hexagonal LuAgSn (P6₃mc); r²SCAN; Vzz at the Sn nucleus: 5.15 ×10²¹ V/m²; Sn quadrupolar asymmetry parameter ηQ: 0.00
monoclinic Al(OH)₂Cl·2H₂O (C2/c); r²SCAN+rVV10; Vzz at the Al nucleus: -1.50 ×10²¹ V/m²; Al quadrupolar asymmetry parameter ηQ: 0.46; Al quadrupolar coupling magnitude: 5.32 MHz; highest-frequency Al NQR line: 1.54 MHz; Vzz at the Cl nucleus: -1.31 ×10²¹ V/m²; Cl quadrupolar asymmetry parameter ηQ: 0.96
orthorhombic BaCaSn₃ (Cmcm); r²SCAN; Vzz at the Ba nucleus: -4.99 ×10²¹ V/m²; Ba quadrupolar asymmetry parameter ηQ: 0.03; Ba quadrupolar coupling magnitude: 28.5 MHz; highest-frequency Ba NQR line: 14.2 MHz; Vzz at the Ca nucleus: 0.05 ×10²¹ V/m²; Ca quadrupolar asymmetry parameter ηQ: 0.99
trigonal PdRh₂Te₆ (P3̄1m); r²SCAN+rVV10; Vzz at the Pd nucleus: 1.76 ×10²¹ V/m²; Pd quadrupolar asymmetry parameter ηQ: 0.00; Pd quadrupolar coupling magnitude: 28.1 MHz; highest-frequency Pd NQR line: 8.44 MHz; Vzz at the Rh nucleus: 2.44 ×10²¹ V/m²; Rh quadrupolar asymmetry parameter ηQ: 0.00
cubic Sc₃Mg₅ (Im3̄m); r²SCAN; Vzz at the Sc nucleus: 2.78 ×10²¹ V/m²; Sc quadrupolar asymmetry parameter ηQ: 0.00; Sc quadrupolar coupling magnitude: 14.8 MHz; highest-frequency Sc NQR line: 3.17 MHz
orthorhombic TiCrAs (Pnma); r²SCAN; Vzz at the Ti nucleus: -1.97 ×10²¹ V/m²; Ti quadrupolar asymmetry parameter ηQ: 0.04; Ti quadrupolar coupling magnitude: 11.7 MHz; highest-frequency Ti NQR line: 2.52 MHz; Vzz at the Cr nucleus: 2.14 ×10²¹ V/m²; Cr quadrupolar asymmetry parameter ηQ: 0.31
tetragonal TiNbSi₂Sb₂ (P4mm); r²SCAN; Vzz at the Ti nucleus: -2.13 ×10²¹ V/m²; Ti quadrupolar asymmetry parameter ηQ: 0.00; Ti quadrupolar coupling magnitude: 12.7 MHz; highest-frequency Ti NQR line: 2.73 MHz; Vzz at the Nb nucleus: -4.90 ×10²¹ V/m²; Nb quadrupolar asymmetry parameter ηQ: 0.00
orthorhombic Cs₂CdZrS₄ (Fddd); r²SCAN+rVV10; Vzz at the Zr nucleus: 1.82 ×10²¹ V/m²; Zr quadrupolar asymmetry parameter ηQ: 0.54; Zr quadrupolar coupling magnitude: 7.74 MHz; highest-frequency Zr NQR line: 2.21 MHz; Vzz at the S nucleus: 7.04 ×10²¹ V/m²; S quadrupolar asymmetry parameter ηQ: 0.19